crystal & space group & theory & result \\
\hline
AgV2O2F5 & I4/mmm & r²SCAN+rVV10 & unit-cell volume 235.2 Å³; number of atoms in the cell 20 \\
TmMoO4 & C2/c & DFT-r2SCAN & unit-cell volume 281.5 Å³; number of formula units Z 4 \\
Sn2Pb3Se2Te3 & Imm2 & DFT-r2SCAN & conventional cell volume 635.6 Å³; number of formula units Z 2; volume per atom 31.78 Å³ \\
Ag3Pt & P2/m & LAK & cell volume 73.56 Å³; number of atoms in the cell 4 \\
IrMn3Ge & P213 & DFT-r2SCAN & cell volume (20 atoms) 292.6 Å³; volume per atom 14.63 Å³ \\
K3FeMo2O9 & Cmcm & DFT-r2SCAN & unit cell volume (60 atoms) 1069 Å³ \\
Al7Ga5Mo16B16 & Cmm2 & DFT-r2SCAN & volume of the conventional unit cell 997.9 Å³; number of formula units Z 2 \\
Li4Rb3KTe4 & Pmm2 & DFT-HSE06 & unit cell volume 382.4 Å³; number of atoms in the cell 12 \\
Zn7Se4S2Te & Cm & SevenNet-l3i5+D3(BJ) (machine-learned potential) & volume of the unit cell (28 atoms) 630.2 Å³ \\
Sr2CdO3 & P-3m1 & r²SCAN+D4 & unit cell volume 92.82 Å³; number of formula units Z 1 \\
InPOS3 & P1 & DFT-r2SCAN & volume of the unit cell (6 atoms) 138.8 Å³; volume per atom 23.14 Å³ \\
YLiCs2F6 & Fm-3m & DFT-HSE06 & volume of the conventional unit cell (40 atoms) 699.6 Å³ \\
Sr6Se2Te3S & Cm & PET-OMAD-S (machine-learned potential) & cell volume V 772.4 Å³; number of formula units Z 2; volume per atom 32.18 Å³ \\
Rh2ScYTe2 & P-4m2 & SCAN0 & unit cell volume (6 atoms) 126.9 Å³; volume per atom 21.16 Å³ \\
Hg2Pb4Se3Te3 & Cm & DFT-PBEsol & conventional cell volume 691.5 Å³; number of formula units Z 2 \\
In3AlPAs3 & Pm & MACE-MPA-0 (machine-learned potential) & unit cell volume 217.0 Å³; number of atoms in the cell 8; volume per atom 27.13 Å³ \\